First-principles data

## HfSnO₄ (No. 166)
DFT (PBE) results
unit cell volume (hexagonal axes): 203.8 Å³
number of formula units Z: 3

## ZrAgZn (P-6m2)
r2SCAN meta-GGA results
volume of the conventional unit cell (Z = 1): 53.11 Å³
volume per atom: 17.70 Å³

## ordered Si₀.₅Ge₀.₅ (No. 51)
r2SCAN meta-GGA results
cell volume V: 85.33 Å³
number of atoms in the cell: 4
volume per atom: 21.33 Å³

## cubic antiperovskite Rb₃OBr
r2SCAN+rVV10 results
unit cell volume (5 atoms): 159.8 Å³

## cadmium hafnate (No. 148)
r2SCAN meta-GGA results
cell volume (hexagonal axes): 393.7 Å³
number of atoms in the cell: 30
volume per atom: 13.12 Å³

## CuRu₃ (No. 123)
DFT (PBE) results
unit cell volume: 53.61 Å³
number of atoms in the cell: 4
volume per atom: 13.40 Å³

## ordered SnTe₀.₂₅Se₀.₇₅ (No. 6)
HSE06+D3 results
unit-cell volume (8 atoms): 212.5 Å³

## cubic cesium cadmium chloride
DFT (PBE) results
volume of the unit cell (Z = 1): 151.0 Å³

## NiW₄S₈ (No. 164)
r2SCAN meta-GGA results
cell volume: 455.8 Å³
number of formula units Z: 2

## BaPd₅Ga₃ (No. 63)
r2SCAN meta-GGA results
unit cell volume: 680.8 Å³
number of formula units Z: 4

## AgTiF₅ (No. 15)
r2SCAN meta-GGA results
unit-cell volume (Z = 4): 423.4 Å³
volume per atom: 15.12 Å³

## LuGaF6 (R-3)
r2SCAN meta-GGA results
unit cell volume (hexagonal axes, Z = 3): 349.2 Å³